DFT results

1. Hf1 O4 Pt1 [Cmmm, #65]: DFT (r2SCAN) unit cell volume (Z = 2) 141.0 Å³
2. Ge3 Li5 [P63/mcm, #193]: DFT (r2SCAN) unit cell volume 263.7 Å³, number of formula units Z 2, volume per atom 16.48 Å³
3. Ni7 Pt5 [Cm, #8]: SevenNet-0 (machine-learned potential) cell volume (Z = 2) 310.3 Å³
4. At3 Cs1 K2 [P-3m1, #164]: DFT (r2SCAN) conventional cell volume 316.4 Å³, number of atoms in the cell 6, volume per atom 52.74 Å³
5. InCdBiCl6 [P312]: r2SCAN+SOC volume of the conventional unit cell 287.3 Å³, number of formula units Z 1, volume per atom 31.92 Å³
6. BiScMoO6 [Pca21]: DFT (r2SCAN) volume of the conventional unit cell (36 atoms) 456.8 Å³
7. Au1 Bi1 O2 [C2/c, #15]: r2SCAN+D4 unit cell volume 297.3 Å³, number of atoms in the cell 16
8. K2MnO2 [Ibam]: DFT (r2SCAN) unit cell volume 341.6 Å³, number of atoms in the cell 20, volume per atom 17.08 Å³